First-principles data

compound & symmetry & functional & remark & result \\
\hline
Cs$_{2}$RbAuF$_{6}$ & Fm-3m, no. 225 & DFT-LDA & doubtful: a missing or small moment may come from starting with too little spin, or none & calculated E$_{gap}$ 0.00 eV \\
C$_{5}$H$_{8}$BrCuF$_{2}$NO$_{2}$ & P2$_{1}$/m, no. 11 & r²SCAN+rVV10 shifted to the HSE06 gap & - & n$_{b}$(589 nm) 1.51; refractive index at 589 nm at 16° to the c axis 1.72; principal refractive index at 589 nm (31° from a) 1.82 \\
Ag$_{2}$Cr$_{3}$TaS$_{8}$ & P2/m, no. 10 & r²SCAN & - & m*$_{DOS}$ (electrons) 1.7 m0; effective conduction band density of states (300 K) 5.6e+19 per cm³; separation between the lowest conduction band and the next one of the same spin 0.17 eV; hole effective mass m$_{h}$* 0.72 m0; hole density-of-states effective mass 1.0 m0; effective valence band density of states (300 K) 2.7e+19 per cm³ \\
Na2ReBr6 & R-3 & r²SCAN+rVV10 & - & formation energy from the elements -1.04 eV atom⁻¹ \\
BaSn$_{2}$O$_{3}$ & C2/m, no. 12 & r²SCAN+rVV10 & has imaginary modes & min. phonon freq. (imag. as negative) -52 cm^-1; frequency of the highest phonon mode 622 cm^-1; frequency of the uppermost LO branch as q → 0 615 cm^-1 \\
Pd5Al & Cmmm & HSE & - & formation energy from the elements -0.56 eV atom⁻¹ \\
C$_{6}$H$_{14}$Bi$_{2}$I$_{8}$N$_{2}$O$_{4}$S$_{2}$ & P2$_{1}$, no. 4 & r²SCAN+rVV10 & - & distance between the nearest hydrogen and oxygen atoms 1.01 Å; distance between the nearest nitrogen and hydrogen atoms 1.03 Å; distance between the nearest hydrogen and carbon atoms 1.09 Å; distance between the nearest carbon and oxygen atoms 1.22 Å; distance between the nearest carbon and sulfur atoms 1.82 Å; distance between the nearest hydrogen and iodine atoms 2.53 Å \\
Sn2ClF3 & P213 & r²SCAN & - & Pugh's ratio B/G 2.37; longitudinal speed of sound 2.69 km s⁻¹; transverse sound velocity 1.40 km s⁻¹; average acoustic velocity 1.56 km s⁻¹; T$_{D}$ 171 K; theoretical minimum κ$_{L}$ 0.41 W/(m·K) \\